Computed values

- pyrite-type SiO2 in Pa-3, #205: HSE06 unit cell volume (12 atoms) 86.90 Å³
- Pd7Mo in C2/m, #12: r2SCAN cell volume 237.6 Å³, number of atoms in the cell 16
- CaTi2O4-type Al2MgO4: r2SCAN+rVV10 unit-cell volume (Z = 4) 237.2 Å³
- FeCoPt in P3m1: PBEsol unit-cell volume (3 atoms) 37.76 Å³
- Bi11Te10Se4Cl6 in R-3m, #166: r2SCAN+rVV10 unit cell volume (hexagonal axes, 93 atoms) 3029 Å³, volume per atom 32.57 Å³
- CsZnBr3 in C2/m: HSE06 cell volume 771.5 Å³, number of formula units Z 4, volume per atom 38.58 Å³
- ScBaLiAs2 in I-4m2, #119: HSE06 unit cell volume (Z = 2) 252.3 Å³, volume per atom 25.23 Å³
- TlAg2Lu2 in P4/mbm, #127: r2SCAN unit cell volume 227.2 Å³, number of atoms in the cell 10
- InNi2As in Pmn21, #31: MACE-MPA-0 (machine-learned potential) conventional cell volume 124.0 Å³, number of atoms in the cell 8
- AlAg4 in R-3m, #166: EAM (force field) cell volume (hexagonal axes) 253.5 Å³, number of formula units Z 3, volume per atom 16.90 Å³
- Au4Ba3As4 in C2/m, #12: r2SCAN+rVV10 cell volume V (Z = 2) 556.8 Å³, volume per atom 25.31 Å³
- LaBa3S4 in P2/c, #13: PBEsol unit cell volume 470.4 Å³, number of formula units Z 2, volume per atom 29.40 Å³
- Sn2AuCu2Ag in I4mm, #107: PET-MAD-S 1.6 (machine-learned potential) conventional cell volume (Z = 2) 219.5 Å³
- Hf3SiO8 in Pmm2, #25: PBEsol unit cell volume 126.8 Å³, number of atoms in the cell 12
- Ti3W2Al in P4/mmm: EAM (force field) (remark: doubtful: it relaxed to a cell whose proportions differ from the given one's by over 8%) unit-cell volume 102.2 Å³, number of formula units Z 1
- Pb3Ge2Si in P3m1, #156: MACE-MPA-0 (machine-learned potential) cell volume V (6 atoms) 187.9 Å³
- Cu19Pt6Pd7 in P4/mmm, #123: r2SCAN unit-cell volume 417.0 Å³, number of formula units Z 1, volume per atom 13.03 Å³
- Mg3Li2C9Cl8 in P-3m1, #164: r2SCAN+rVV10 unit cell volume (44 atoms) 725.1 Å³
- Mg4NbV3F16 in Immm: r2SCAN+U volume of the conventional unit cell 575.0 Å³, number of atoms in the cell 48
- Ir2ZnGe in Fm-3m, #225: TM cell volume V (16 atoms) 218.7 Å³
- Zr3MgO in Cmcm, #63: r2SCAN unit-cell volume 370.2 Å³, number of formula units Z 4
- NbMoN2 in P-6m2: MACE-MPA-0 (machine-learned potential) cell volume V 84.53 Å³, number of atoms in the cell 8
- TiSiO4 in P-3m1, #164: rigid-ion Morse (force field) unit cell volume 239.9 Å³, number of formula units Z 2
- Rb2SeSO5 in P1, #1: LDA unit cell volume 173.4 Å³, number of formula units Z 1
- Be3Cd4MgTe8 in P-4, #81: r2SCAN+rVV10 volume of the unit cell 468.2 Å³, number of formula units Z 1
- CdCs2F4 in I4/mmm, #139: MACE-MPA-0+D3(BJ) (machine-learned potential) volume of the conventional unit cell (Z = 2) 303.8 Å³
- NdTlSe2 in R-3m, #166: r2SCAN cell volume V (hexagonal axes, Z = 3) 372.6 Å³
- CdSrPF in P4/nmm, #129: PBE volume of the unit cell (Z = 2) 165.5 Å³
- Pd3TaMg2 in P4/mmm, #123: PET-MAD-S 1.6 (machine-learned potential) volume of the conventional unit cell 95.03 Å³, number of formula units Z 1, volume per atom 15.84 Å³
- zircon-type VErO4: revTPSS volume of the unit cell 314.4 Å³, number of formula units Z 4
- Zr4PdGa in I422: r2SCAN cell volume 242.8 Å³, number of atoms in the cell 12
- CuAu2Pd5 in I4/mmm, #139: SevenNet-0 (machine-learned potential) unit cell volume (Z = 2) 250.8 Å³